Simulation summary

Task: estimate the the RPA on formation and cohesion (on r2SCAN's orbitals) result for monoclinic W2N3 (space group Cm).
Answer: formation energy by the RPA -0.39 eV per atom and cohesive energy by the RPA 6.63 eV per atom